First-principles data

## RbPt2S3 in R-3m
HSE06 results
volume of the conventional unit cell (hexagonal axes, Z = 6): 887.8 Å³